Within PBEsol, intermetallic MoW$_{2}$Ru$_{9}$ [No. 164] is found to have a minimum optical phonon frequency ω$_{min}$ at the Γ point (imaginary modes negative) of 99.62 cm⁻¹.

Within r2SCAN, magnesium tin bromide (MgSnBr$_{6}$) [No. 148] is found to have a minimum optical phonon frequency ω$_{min}$ at the Γ point (imaginary modes negative) of 55.56 cm⁻¹, an average electronic part of the relative permittivity of 4.447 and a n$_{avg}$ (long-wavelength limit, mean over directions) of 2.109.

Within PBEsol, sodium indium gallium oxide (Na$_{3}$In$_{2}$GaO$_{6}$) [No. 12] is found to have a minimum optical phonon frequency ω$_{min}$ at the Γ point (imaginary modes negative) of 80.27 cm⁻¹.

Within PET-OMat-S (machine-learned potential), In$_{5}$N$_{2}$As$_{3}$ [No. 160] (at 3 GPa) is found to have a minimum optical phonon frequency ω$_{min}$ at the Γ point (imaginary modes negative) of 24.91 cm⁻¹.

Within PET-OMat-S+D3(BJ) (machine-learned potential), LaRb$_{2}$SbTe$_{3}$S [No. 6] is found to have a minimum optical phonon frequency ω$_{min}$ at the Γ point (imaginary modes negative) of 35.28 cm⁻¹.

intermetallic Pt$_{3}$Rh [No. 221] was studied in PET-OMat-S (machine-learned potential), where its minimum optical phonon frequency ω$_{min}$ at the Γ point (imaginary modes negative) equals 117.5 cm⁻¹.

Ta2Li [P21/m] (at 5 GPa) was studied in HSE06, where its minimum optical phonon frequency ω$_{min}$ at the Γ point (imaginary modes negative) equals 27.34 cm⁻¹.

Rb$_{4}$H$_{4}$TeS$_{3}$ [No. 8] was studied in PBEsol, where its minimum optical phonon frequency ω$_{min}$ at the Γ point (imaginary modes negative) equals 29.59 cm⁻¹, its average electronic part of the relative permittivity equals 4.250 and its n$_{avg}$ (long-wavelength limit, mean over directions) equals 2.062.

Zn$_{4}$Cd$_{2}$S$_{3}$Se$_{3}$ [No. 156] (+1% biaxial strain in the (10-10) plane) was studied in PBEsol, where its minimum optical phonon frequency ω$_{min}$ at the Γ point (imaginary modes negative) equals 27.53 cm⁻¹.

Within PBEsol, intermetallic Nb$_{3}$Co$_{2}$Mo$_{2}$ [No. 166] is found to have a minimum optical phonon frequency ω$_{min}$ at the Γ point (imaginary modes negative) of 137.1 cm⁻¹.

Within PBEsol, V3Zn6Al2Ga [C2/m] (at 8 GPa) is found to have a minimum optical phonon frequency ω$_{min}$ at the Γ point (imaginary modes negative) of 130.8 cm⁻¹.

Within PBEsol, lanthanum iridium boride (LaIr$_{3}$B) [No. 221] is found to have a minimum optical phonon frequency ω$_{min}$ at the Γ point (imaginary modes negative) of 58.18 cm⁻¹, a reflectance at 589 nm of 48.67 %, a real refractive index (589 nm) of 4.150, an imaginary refractive index (589 nm) of 2.412, a real refractive index (193 nm) of 1.540 and an imaginary refractive index (193 nm) of 2.626.